compound, space group, functional, result
Sr2PtO4, Cmce, r2SCAN, energy above hull 27 meV/atom; cohesive energy 5.04 eV/atom; density 7.32 g/cm³; formation energy with spin-orbit coupling -2.110 eV/atom
CeNiV2O8, P-3m1, r²SCAN+U, energy above hull 117 meV/atom; density 4.27 g/cm³